First-principles data

Compound, Symmetry, Method, Frequency of the strongest IR mode [cm-1], Intensity of the strongest IR band [km/mol], Total IR intensity [km/mol], Highest infrared-active longitudinal optical mode frequency [cm-1]
AlGa7Sb8, F-43m, r2SCAN+rVV10 and r2SCAN, 224, 1301, 1729, 324
V2CaBaO7, Pnma, DFT-r2SCAN, 774, 1490, 7768, 1001
sodium carbodiimide, C2/m, DFT-r2SCAN, 2052, 1739, 2433, 2152
YAM (yttrium aluminium monoclinic), -, DFT-r2SCAN, 763, 921, 11586, 926